DFT results

Within GGA-PBEsol, low quartz (silicon dioxide) is found to have a volume of the unit cell of 115.7 Å³ and a number of formula units Z of 3.
scandium trifluoride in P-3m1, trigonal was studied in r²SCAN, where its cell volume V (4 atoms) equals 47.80 Å³ and its volume per atom equals 11.95 Å³.
Mn2Rh3Si in Cmmm, orthorhombic was studied in r²SCAN, where its cell volume equals 324.0 Å³ and its number of formula units Z equals 4.
Within r2SCAN+U, Hg2NiO6W in P-1, triclinic is found to have a volume of the unit cell (20 atoms) of 293.0 Å³.
Within r²SCAN, CaSc2Te4 in Pnma, orthorhombic is found to have a volume of the conventional unit cell (28 atoms) of 842.0 Å³.
Within r2SCAN+U, Co3Na2O6 in C2/m, monoclinic is found to have a unit cell volume (22 atoms) of 222.0 Å³.
Within PET-OMAD-S (machine-learned potential), In2MgSc3 in P-3m1, trigonal is found to have a volume of the unit cell (Z = 2) of 260.2 Å³.
Within PET-MAD-S 1.6 (machine-learned potential), SnSi3 in Pmn21 is found to have a unit cell volume of 187.4 Å³ and a number of formula units Z of 2.
Ag2CO3 in P21/m was studied in r2SCAN+D3(BJ), where its cell volume (Z = 2) equals 146.0 Å³.
Within GGA-PBE, Li2TiF6 in P42/mnm is found to have a unit cell volume (Z = 2) of 201.7 Å³.
Within r²SCAN, AlGaNAs in Pm is found to have a conventional cell volume (Z = 2) of 140.9 Å³ and a volume per atom of 17.61 Å³.
Within DFT-LDA, AsCa4ClS2 in I4/mmm, tetragonal is found to have a cell volume of 367.3 Å³, a number of atoms in the cell of 16 and a volume per atom of 22.96 Å³.
N4Ru in P-1, triclinic was studied in PET-OMat-S (machine-learned potential) (remark: doubtful: it relaxed to a cell whose proportions differ from the given one's by over 8%), where its cell volume V equals 41.90 Å³ and its number of formula units Z equals 1.
Al4AsSb3 in R3m, rhombohedral was studied in DFT-LDA, where its volume of the unit cell (hexagonal axes) equals 1288 Å³ and its number of formula units Z equals 6.
Within LDA+U, manganese(II) fluorosulfate in P-3, trigonal is found to have a volume of the conventional unit cell (Z = 1) of 138.1 Å³ and a volume per atom of 12.56 Å³.
Sc3InN4 in I4/mmm was studied in GGA-PBEsol, where its conventional cell volume equals 184.0 Å³, its number of atoms in the cell equals 16 and its volume per atom equals 11.50 Å³.